Simulation summary

MVS gives W<sub>2</sub>Ir<sub>3</sub>Co<sub>3</sub> (space group Pm) a net magnetization of 0.40 μ_B/atom.
DFT-PBEsol predicts that a ruthenium-on-titanium substitution in L10 titanium aluminide (6.25% Ru substitution) has an average DOS within approximately ±0.4 eV of the Fermi level of 0.864 states/eV per atom.
DFT-HSE06 predicts that Mg on Al's site in amorphous AlN (mean over sites) (remark: this method failed its lab check in oxides; a learned potential made the glass; the carrier often lies away from the defect) has a (0/-1) CTL above the VBM of 0.88 eV and a (0/-1) CTL below the CBM of 2.64 eV.
r²SCAN+U+rVV10 predicts that Na<sub>2</sub>CuMnI<sub>6</sub> (space group R3) has a V<sub>zz</sub>(Cu) of 3.10 ×10²¹ V/m², an EFG asymmetry parameter η at the Cu site of 0.00, a magnitude of the Cu quadrupole coupling constant of 16.5 MHz, a highest-frequency Cu NQR line of 8.25 MHz, a V<sub>zz</sub>(Mn) of 0.45 ×10²¹ V/m² and an EFG asymmetry parameter η at the Mn site of 0.00.
DFT-r2SCAN gives NaLi<sub>3</sub>Ge<sub>2</sub> (space group Pnma) an unscreened free-carrier plasma energy ħω_p of 3.61 eV, a lowest principal unscreened plasma frequency of 1.33 eV, an energy of the lowest plasmon mode of 13.14 eV, a total solar absorptance of an opaque surface of 52 % and a spectral extent of optical hyperbolicity of 0.46 eV.
r²SCAN+rVV10 predicts that NiVF6 (space group R-3) (remark: not the ground state) has a net magnetization of 0.38 μ_B/atom.
DFT-r2SCAN gives niobium arsenide (space group P-6m2) an unscreened free-carrier plasma energy ħω_p of 1.97 eV, a lowest principal unscreened plasma frequency of 1.70 eV, an energy of the lowest plasmon mode of 20.51 eV, a total solar absorptance of an opaque surface of 49 %, a visible light transmittance of a 10 nm film of 22 % and a spectral extent of optical hyperbolicity of 0.00 eV.
r²SCAN+rVV10 gives C8H10K2N2Zn (space group C2/c) a hydrostatic pressure coefficient of the energy gap of -159 meV/GPa, a computed ∂E<sub>g</sub>/∂(ln V) of 1.65 eV, a computed V(∂E<sub>g</sub>^dir/∂V) of 1.69 eV and a bulk modulus B of 10.4 GPa.
DFT-r2SCAN gives ErCoGe<sub>2</sub> (space group Cmcm) an avg. Bader vol. (Er) of 15.9 Å³, an avg. Bader vol. (Co) of 14.0 Å³ and an avg. Bader vol. (Ge) of 19.3 Å³.
DFT-r2SCAN predicts that NbV<sub>2</sub> (space group P6<sub>3</sub>/mmc) has a minimum V–V interatomic distance of 2.51 Å and a closest Nb–V contact distance of 2.90 Å.
DFT-r2SCAN predicts that Mn<sub>4</sub>Co<sub>2</sub>Po (space group Cmcm) has a net magnetization of 0.00 μ_B/atom.
DFT-r2SCAN predicts that CaCd<sub>3</sub>O<sub>4</sub> (space group Imm2) has a bulk modulus K of 112 GPa.
DFT-r2SCAN predicts that Au<sub>6</sub>Zn<sub>6</sub>Ga (space group P6/mmm) has a ⟨q<sub>Bader</sub>⟩(Au) of -0.54 e, a ⟨q<sub>Bader</sub>⟩(Zn) of 0.45 e and a ⟨q<sub>Bader</sub>⟩(Ga) of 0.52 e.
r²SCAN with HSE06 band edges gives an yttrium-on-barium substitution in Ba<sub>2</sub>LaTaO<sub>6</sub> (space group P2<sub>1</sub>/c) (remark: further charges may be stable) a (+1/0) CTL above the VBM of 4.68 eV.
SCAN+rVV10 gives SiPd<sub>2</sub> (space group I4/mmm) an average DOS within approximately ±0.2 eV of the Fermi level of 0.326 states/eV per atom.
DFT-r2SCAN gives the (0001) surface of BaAlGe (space group P-6m2) (ending in Ba over AlGe) an electron work function of 2.68 eV.
DFT (LDA) predicts that chalcopyrite AgInSe2 (space group I-42d) (+1% biaxial strain in the (110) plane, other dimensions held) has a strain energy E<sub>s</sub> of 2.137 meV/atom and a mean in-plane stress (negative in compression) of 1.222 GPa.
r²SCAN+U gives K<sub>4</sub>LiPu<sub>3</sub>O<sub>8</sub> (space group C2/m) a plasma frequency of 0.61 eV, a √⟨v_F²⟩ of 1.10 ×10⁵ m/s, an electrical resistivity times electron MFP of 159 ×10⁻¹⁶ Ω m², a min. plasma freq. of 0.04 eV, a largest principal plasma frequency of 1.06 eV and a ρλ product along the best axis of 53.7 ×10⁻¹⁶ Ω m².
r²SCAN+rVV10 predicts that alpha-Ti(HAsO<sub>4</sub>)<sub>2</sub>·H<sub>2</sub>O has a computed energy gap of 3.60 eV.
r²SCAN with hybrid band edges gives a film of amorphous Y<sub>0.6</sub>Si<sub>0.4</sub>O<sub>1.7</sub> on gallium nitride (remark: a learned potential made the glass; this method failed a lab check: barrier for electrons) an electron barrier height of 2.42 eV.
DFT-r2SCAN predicts that Ba<sub>2</sub>Pd<sub>3</sub>PtSn<sub>4</sub> (space group P-4m2) has a spectral extent of optical hyperbolicity of 0.00 eV and an avg. Im ε<sub>inter</sub> for λ from 800 to 2500 nm of 37.
DFT-r2SCAN predicts that Y<sub>4</sub>MgAg<sub>2</sub>Zn (space group R-3m) has an Im ε<sub>inter</sub> at ħω = 3 eV of 10 and an Im ε<sub>inter</sub> at ħω = 5 eV of 4.8.
DFT-r2SCAN gives Pt2Cu5Zn (space group Pbam) a minimum Cu–Cu interatomic distance of 2.59 Å and a closest Pt–Zn contact distance of 2.59 Å.
DFT-r2SCAN gives La<sub>2</sub>RhPt<sub>4</sub>Sn<sub>3</sub> (space group P-4m2) a plasma frequency of 3.03 eV, a √⟨v_F²⟩ of 3.62 ×10⁵ m/s, an electrical resistivity times electron MFP of 21.9 ×10⁻¹⁶ Ω m², a min. plasma freq. of 2.14 eV, a largest principal plasma frequency of 3.39 eV and a ρλ product along the best axis of 17.7 ×10⁻¹⁶ Ω m².